Compound	Space group	Method	Result
MgZnO2	P3m1	GGA-PBEsol	conventional cell volume 47.28 Å³; number of formula units Z 1
Rb4MoO4(O2)	C2	r²SCAN	volume of the unit cell (22 atoms) 496.1 Å³
cubic potassium niobate	Pm3̄m	MS2	unit cell volume (5 atoms) 65.58 Å³
cubic IrCu₇	Fm3̄m	PET-OMat-S (machine-learned potential)	cell volume V (32 atoms) 392.9 Å³; volume per atom 12.28 Å³
chalcopyrite magnesium germanium phosphide	-	r²SCAN	conventional cell volume (16 atoms) 352.5 Å³
rhombohedral Mg₆ZnO₇	R3̄m	r²SCAN	conventional cell volume (hexagonal axes, 42 atoms) 391.0 Å³
tetragonal Cs₂LiAgTe₂	P4̄m2	HSE06+D3	conventional cell volume 194.6 Å³; number of atoms in the cell 6; volume per atom 32.44 Å³
tetragonal Tl₄TiO₄	I4̄	r2SCAN+rVV10	conventional cell volume 356.9 Å³; number of atoms in the cell 18; volume per atom 19.83 Å³